Simulation summary

[r²SCAN with HSE06 band edges] rhombohedral Tm6UO12 (R-3, rhombohedral), niobium incorporated on the uranium sublattice (Nb_U): E_ZPL (electron capture, initial charge 0) = 2.79 eV, relaxation energy for electron capture in charge state 0 = 1.19 eV, average phonon energy for electron capture in charge state 0 = 47 meV, lower limit of the Huang-Rhys parameter for electron capture at q = 0 = 25.2, classical electron capture barrier ΔEb (initial charge 0) = 0.54 eV, luminescence peak if a centre of charge 0 captures an electron radiatively = 1.60 eV
[r²SCAN+rVV10] rhombohedral ordered Hg0.5Zn0.5Te (R3m, rhombohedral): occupation n_5p per Te atom = 4.9, occupied Te 5p band center relative to the valence band maximum = -2.66 eV
[HSE06] orthorhombic UBN (Cmcm, orthorhombic), (100) slab, thickness t = 5.3 Å: computed energy gap = 0.00 eV
[r²SCAN+rVV10] rhombohedral Sr2PtCu (R3m, rhombohedral): g(EF) = 0.72 per eV per atom
[r²SCAN with HSE06 band edges] rhombohedral ZnAlAsSe (R3m, rhombohedral), magnesium incorporated on the aluminum sublattice (Mg_Al), at the defect's most favorable μ limit: E_form (EF at midgap) = 0.73 eV
[r²SCAN] rhombohedral PtSc6O12 (R-3, rhombohedral), T = 300 K: a-axis phonon thermal conductivity κph = 4.0 W/m·K, b-axis lattice thermal conductivity = 4.0 W/m·K, lattice thermal conductivity along the c axis = 5.2 W/m·K
[RPBE] cubic Y6Zn23 (Fm-3m, cubic): Ead of Cl using RPBE = -2.70 eV, ΔE(*Cl) − ΔE(*OH) (GGA-RPBE) = -0.502 eV
[HSE06] tetragonal Cs2ZnPb (P42/m, tetragonal): volume per atom = 47.8 Å³/atom